{"compound": "Ca2YAuO6", "space_group": "Fm-3m", "method": "MACE-MPA-0 (machine-learned potential)", "volume of the conventional unit cell (40 atoms) [Å³]": 564.8, "volume per atom [Å³]": 14.12}
{"compound": "AuGaSTe", "space_group": "#9", "method": "PET-MAD-S 1.6 (machine-learned potential)", "cell volume (16 atoms) [Å³]": 418.0}
{"compound": "cotunnite-type ZrO2", "space_group": "Pnma", "method": "MACE-MPA-0 (machine-learned potential)", "cell volume V (Z = 4) [Å³]": 127.1}
{"compound": "TiMoIr₂Co₄", "space_group": "#65", "method": "PBEsol", "cell volume V (Z = 2) [Å³]": 193.9}
{"compound": "PdNi₂", "space_group": "#164", "method": "PET-OMat-S (machine-learned potential)", "volume of the unit cell (Z = 1) [Å³]": 37.48}
{"compound": "K₂Li₂SnSe₄", "space_group": "#12", "method": "r2SCAN+D3(BJ)-ATM", "cell volume V [Å³]": 437.5, "number of atoms in the cell": 18}
{"compound": "VZn₃", "space_group": "#225", "method": "r2SCAN", "unit-cell volume (16 atoms) [Å³]": 225.9}
{"compound": "fluorite-type SrCl2", "space_group": "Fm-3m", "method": "revPBE+D3", "unit cell volume [Å³]": 355.5, "number of atoms in the cell": 12}
{"compound": "Al₂PAs", "space_group": "#160", "method": "PBE", "cell volume V (hexagonal axes) [Å³]": 267.0, "number of formula units Z": 3}
{"compound": "Co3Rh2Pt2", "space_group": "C2/m", "method": "r2SCAN", "volume of the unit cell (14 atoms) [Å³]": 184.8, "volume per atom [Å³]": 13.20}
{"compound": "Mg₃N₂", "space_group": "#194", "method": "SCAN+rVV10", "unit cell volume [Å³]": 123.5, "number of formula units Z": 2, "volume per atom [Å³]": 12.35}
{"compound": "In₂Al₄N₃Sb₃", "space_group": "#156", "method": "r2SCAN+rVV10", "unit-cell volume [Å³]": 223.7, "number of atoms in the cell": 12}
{"compound": "Al₂SiO₅", "space_group": "#63", "method": "r2SCAN", "conventional cell volume [Å³]": 294.3, "number of atoms in the cell": 32}
{"compound": "NbAuAl₂", "space_group": "#123", "method": "PBEsol", "volume of the unit cell (Z = 1) [Å³]": 64.49, "volume per atom [Å³]": 16.12}
{"compound": "HfPtS₄", "space_group": "#12", "method": "PBE+D3(BJ)", "unit cell volume [Å³]": 240.8, "number of atoms in the cell": 12, "volume per atom [Å³]": 20.07}
{"compound": "Cs₄ThO₄", "space_group": "#12", "method": "r2SCAN", "cell volume [Å³]": 1232, "number of formula units Z": 4, "volume per atom [Å³]": 34.21}
{"compound": "LaPdIn", "space_group": "#189", "method": "PBE", "cell volume V (Z = 3) [Å³]": 221.0, "volume per atom [Å³]": 24.56}
{"compound": "Si3O4NCl", "space_group": "Cm", "method": "r2SCAN", "unit cell volume [Å³]": 243.0, "number of formula units Z": 2}
{"compound": "In₂AlP₂As", "space_group": "#156", "method": "MACE-MPA-0 (machine-learned potential)", "volume of the conventional unit cell (Z = 1) [Å³]": 152.2}
{"compound": "TlIn₄Br₅", "space_group": "#71", "method": "HSE06", "unit-cell volume [Å³]": 755.4, "number of atoms in the cell": 20}
{"compound": "Co₃RuPd₄Si₄", "space_group": "#121", "method": "r2SCAN+rVV10", "unit cell volume [Å³]": 312.3, "number of formula units Z": 2}
{"compound": "NbRh₃B", "space_group": "#221", "method": "PET-MAD-S 1.6 (machine-learned potential)", "unit cell volume [Å³]": 67.85, "number of formula units Z": 1, "volume per atom [Å³]": 13.57}
{"compound": "Y3Pt2PdIn2Sn", "space_group": "Amm2", "method": "PBEsol", "unit cell volume [Å³]": 377.0, "number of formula units Z": 2}
{"compound": "NbTiCN", "space_group": "#187", "method": "r2SCAN", "cell volume (8 atoms) [Å³]": 86.55}
{"compound": "RbTlPb₂Cl₆", "space_group": "#146", "method": "PBEsol", "cell volume (hexagonal axes, 30 atoms) [Å³]": 999.1}
{"compound": "RbCa23BiZr3O32", "space_group": "Amm2", "method": "r2SCAN0", "conventional cell volume (Z = 2) [Å³]": 1759}
{"compound": "MoN₂", "space_group": "#194", "method": "PET-OMat-S (machine-learned potential)", "cell volume V (6 atoms) [Å³]": 57.39}
{"compound": "Nb₂Ru₅Ir", "space_group": "#38", "method": "HSEsol", "unit cell volume (Z = 2) [Å³]": 224.9}
{"compound": "Y₆NiAl₂", "space_group": "#71", "method": "r2SCAN", "cell volume V [Å³]": 958.0, "number of formula units Z": 4}
{"compound": "Sr3PbH2", "space_group": "Cmcm", "method": "r2SCAN+rVV10", "unit-cell volume (24 atoms) [Å³]": 648.2, "volume per atom [Å³]": 27.01}
{"compound": "Pd5Sn", "space_group": "Cmmm", "method": "PBEsol", "unit cell volume (Z = 2) [Å³]": 183.4, "volume per atom [Å³]": 15.28}
{"compound": "rock-salt YSb", "space_group": "Fm-3m", "method": "PBE", "conventional cell volume [Å³]": 238.0, "number of atoms in the cell": 8, "volume per atom [Å³]": 29.75}